Computed values

- AgVSiO$_5$ in Imm2: r2SCAN+U M$_{tot}$ 0.00 μB per formula unit
- Sc$_2$Si (scandium silicide) in Pnma: r2SCAN M$_{tot}$ 1.82 μB per formula unit
- SnGe$_4$Si$_5$ in I$\bar{4}$: r2SCAN M$_{tot}$ 0.00 μB per formula unit
- YTe$_5$ (yttrium telluride) in P4/nmm: PBE M$_{tot}$ 0.00 μB per formula unit
- intermetallic Y$_4$Ni$_4$Ga in C2/m: r2SCAN M$_{tot}$ 0.00 μB per formula unit
- V$_3$GeC in Cmcm: r2SCAN M$_{tot}$ 0.00 μB per formula unit
- YRuO$_4$ (yttrium ruthenium oxide) in P2$_1$/c: r2SCAN M$_{tot}$ 0.00 μB per formula unit
- CsK$_2$Mn$_3$F$_9$ (cesium potassium manganese fluoride) in P6$_3$/mmc: PBE+U M$_{tot}$ 0.00 μB per formula unit
- intermetallic V$_6$AlSn in Pm$\bar{3}$: MS-PBEl (remark: other calculations of this phase find no net moment) M$_{tot}$ 2.54 μB per formula unit
- Fe$_7$NiN$_2$ (iron nickel nitride) in I4/mmm: MS0 (remark: another spin order may be lower) M$_{tot}$ 18.81 μB per formula unit
- MgAlTaWN4 in Pmn21: r2SCAN M$_{tot}$ 0.00 μB per formula unit
- Sr$_4$Sc$_2$Co$_2$O$_9$ (strontium scandium cobalt oxide) in Fmmm: PBE+U M$_{tot}$ 0.00 μB per formula unit
- Ba2SnVO6 in I4/mmm: r2SCAN+U M$_{tot}$ 0.00 μB per formula unit
- Ti$_2$ReIr$_2$CoAl$_2$ in P$\bar{4}$m2: PBEsol+SOC M$_{tot}$ 0.11 μB per formula unit
- BiBr (bismuth bromide) in C2/m: PBE M$_{tot}$ 0.00 μB per formula unit
- Sr$_7$Zr(BO$_3$)$_6$ in R$\bar{3}$: r2SCAN M$_{tot}$ 0.00 μB per formula unit
- orthorhombic Y₂UTe₆ in Immm: PBE M$_{tot}$ 0.00 μB per formula unit
- intermetallic ScV$_4$Ru$_5$ in P4/mmm: r2SCAN M$_{tot}$ 0.00 μB per formula unit
- Li$_4$Ni$_3$SnO$_8$ (lithium nickel tin oxide) in C2/m: r2SCAN+U M$_{tot}$ 4.0 μB per formula unit
- intermetallic Sc$_2$RuIn in P4/mmm: r2SCAN M$_{tot}$ 0.00 μB per formula unit
- TaW$_4$C$_5$ (tantalum tungsten carbide) in Amm2: r2SCAN+rVV10 M$_{tot}$ 0.00 μB per formula unit
- GeC in R$\bar{3}$m: r2SCAN+rVV10 M$_{tot}$ 0.00 μB per formula unit
- intermetallic LiCaBi in Pnma: PBE M$_{tot}$ 0.00 μB per formula unit
- Li2HgSn in P4/nmm: r2SCAN M$_{tot}$ 0.00 μB per formula unit